First-principles data

DFT (PBEsol) predicts that Sc$_{4}$InGaS$_{2}$ (P$\bar{6}$m2) (superlattice with 1/1 periodicity) has an enthalpy of formation of -1.28 eV/atom.
r2SCAN+rVV10 gives Na$_{3}$BaSr$_{2}$Sb$_{3}$ (Amm2) an enthalpy of formation of -1.04 eV/atom.
DFT-LDA gives BaAs2O4 (R-3m) (remark: doubtful: it includes the strain energy of another functional's geometry) an enthalpy of formation of -1.71 eV/atom.
AM05 gives Mg$_{4}$Ag$_{2}$Au$_{4}$InPb (P2/m) (remark: doubtful: it includes the strain energy of another functional's geometry) an enthalpy of formation of -0.33 eV/atom.
DFT (PBEsol) predicts that BeAg2SnTe3Se (P1) has an enthalpy of formation of -0.19 eV/atom.
MS-B86bl predicts that Lu$_{4}$ScCd$_{5}$ (P4/mmm) (remark: doubtful: it includes the strain energy of another functional's geometry) has an enthalpy of formation of -0.34 eV/atom.
r2SCAN meta-GGA gives Cr2FeN (Cmcm) an enthalpy of formation of -0.15 eV/atom.
r2SCAN+U gives Ni$_{3}$Se$_{4}$O$_{10}$Cl$_{2}$ (C2/m) an enthalpy of formation of -1.01 eV/atom.
r2SCAN+rVV10 predicts that Cd4Ge3SiAs8 (P-4) has an enthalpy of formation of -0.15 eV/atom.
r2SCAN meta-GGA gives V3CrGa2N2 (P3m1) an enthalpy of formation of -0.76 eV/atom.
r2SCAN meta-GGA predicts that Ag$_{6}$Au$_{2}$Al (C2/m) has an enthalpy of formation of -0.07 eV/atom.
r2SCAN+U predicts that Li$_{6}$NiBr$_{8}$ (Fm$\bar{3}$m) has an enthalpy of formation of -1.52 eV/atom.